Computed values

Ca3ZnF8 (Cmmm) was studied in SevenNet-l3i5 (machine-learned potential), where its volume of the unit cell equals 366.1 Å³ and its number of formula units Z equals 2.